Calculated properties

crystal	space group	method	result
TiPtSi	F-43m	DFT-PBEsol	softest optical mode frequency at q = 0 (negative if unstable) 258.3 cm-1; mean linear thermal expansivity at room temperature 6.313 ppm/K; overall Grueneisen parameter (T = 300 K) 1.541; Cp at room temperature 67.14 J/(mol K); S(298.15 K) 78.27 J/(mol K)
As4Cu2SiSn	I-4	DFT (r2SCAN)	E_hull 46 meV/atom; crystal binding energy relative to isolated atoms 3.44 eV/atom; DOS at the Fermi level 0.50 per eV per atom; bare electronic specific heat coefficient γ 9.44 mJ/(mol K²); mass per unit volume 5.41 g cm⁻³; ΔEf with SOC -0.039 eV/atom